Compound	Space group	Method	Remark	Result
Cs2Te	Pnma	r2SCAN	-	magnetic moment per formula unit 0.00 μB
O32SbZr15	#1	PBE0	the magnetic order is undecided	total spin moment 1.00 μB/formula unit
Ga3V7	#12	r2SCAN	-	total spin moment 0.00 μB per formula unit
Be16BiGe8P31Si8	#1	r2SCANh	-	magnetic moment per formula unit 0.00 μB
In6Sc5Ti	#71	PBEsol	other calculations of this phase find no net moment	total magnetic moment 2.99 μB per formula unit
Zr2Ga	P-62m	r2SCAN	-	net magnetic moment 0.00 μB/formula unit
AsBrHg3Se4	#186	r2SCAN+D4	-	net moment m per formula unit 0.00 μ_B
CoRhRu	#107	r2SCAN	doubtful; another spin order may be lower	net moment 1.77 μB/formula unit